DFT results

Crystal & Space group & Functional & Energy separation between the two highest valence bands [eV] \\
\hline
Ba2NbO(PO4)2F & P21 & r²SCAN & 0.00 \\
HoRbS$_2$ & R-3m & r²SCAN+rVV10 & 0.00 \\
Br$_3$Na & Pnma & r²SCAN+rVV10 & 0.00 \\
C8H8BrN3O2S & P-1 & r²SCAN+rVV10 & 0.01 \\